## NbZrN (space group #129), lattice fixed to that of NbMoN
r2SCAN results
remark: doubtful
free-carrier plasma energy in the c direction: 3.720 eV